With r2SCAN, an upper bound, we obtain for ordered Mg0.2Zn0.8Se (Cmc2_1) a depth of the polar well of 167.3 meV per atom and a barrier to reversing the polarisation of 167.3 meV per atom. With r2SCAN+U, an upper bound, we obtain for molybdenum(VI) oxide (MoO3) (C2) a depth of the polar well of 24.8 meV per atom.